Computed values

Within PET-MAD-S 1.6 (machine-learned potential), GaAlSc2N4 (C2/m) is found to have an E_f of -1.5 eV atom⁻¹.

Within PET-MAD-S 1.6 (machine-learned potential), Al2Ru3Ta (P4/mmm) is found to have an E_f of -0.7 eV atom⁻¹.

La2Sn (I4/mmm) was studied in DFT (r2SCAN), where its E_f equals -0.7 eV atom⁻¹.

Within DFT (r2SCAN), potassium hexafluorozirconate (C2/c) is found to have an E_f of -3.7 eV atom⁻¹.

C6H2CdN2O4 (P2_1/c) was studied in r²SCAN+rVV10, where its E_f equals -0.5 eV atom⁻¹.

Within DFT (r2SCAN), AlGa4Fe (I4/mcm) is found to have an E_f of 0.0 eV atom⁻¹.

3R-niobium disulfide (R3m) was studied in r²SCAN+rVV10, where its E_f equals -1.2 eV atom⁻¹. In the lab, NbS2 (phase not stated) shows a formation enthalpy of -356 kJ/mol (298.15 K).

TiZr4C4 (I4/m) was studied in OFR2 (remark: doubtful: it includes the strain energy of another functional's geometry), where its E_f equals -0.9 eV atom⁻¹.

Within DFT (r2SCAN), a random substitutional alloy of ZrGe0.35Si0.65O4 (I4_1/a) is found to have an E_f of -3.2 eV atom⁻¹.

Within DFT (r2SCAN), Sc3BC3 (Cmcm) is found to have an E_f of -0.7 eV atom⁻¹.

δ-TaN (Fm-3m) was studied in optB88-vdW, where its E_f equals -1.0 eV atom⁻¹. Experimentally, TaN (phase not stated) has a formation enthalpy of -58.2 kcal/mol (298 K).

PdCuCaF6 (P4_2nm) was studied in DFT (r2SCAN), where its E_f equals -2.4 eV atom⁻¹.